Computed values

Within SevenNet-l3i5 (machine-learned potential), La$_4$Se$_3$SO$_4$ (space group Cm) is found to have a unit-cell volume of 496.4 Å³ and a number of formula units Z of 2. Within MACE-MPA-0 (machine-learned potential), intermetallic MnFe$_8$Pt$_2$Pd (space group Amm2) (remark: not the ground state) is found to have a unit-cell volume (24 atoms) of 314.9 Å³ and a volume per atom of 13.12 Å³. Within PBEsol, intermetallic Ru$_2$Pt (space group P$\bar{3}$m1) is found to have a unit-cell volume of 41.71 Å³, a number of formula units Z of 1 and a volume per atom of 13.90 Å³. Within PBEsol, Ca2SF2 (space group P-3m1) is found to have a unit-cell volume of 84.48 Å³ and a number of formula units Z of 1. Within r2SCAN+rVV10, Sc$_5$SiTe$_5$ (space group C2/m) is found to have a unit-cell volume of 575.3 Å³, a number of atoms in the cell of 22 and a volume per atom of 26.15 Å³. Within SCAN+rVV10, intermetallic Cr$_5$Ir (space group P4/mmm) (remark: doubtful) is found to have a unit-cell volume of 75.66 Å³ and a number of atoms in the cell of 6. intermetallic NaSrZnBi (space group F$\bar{4}$3m) was studied in HSE06, where its unit-cell volume (Z = 4) equals 480.8 Å³ and its volume per atom equals 30.05 Å³. Within LDA+SOC, BaNa2Mg (space group Fm-3m) is found to have a unit-cell volume (Z = 4) of 545.8 Å³.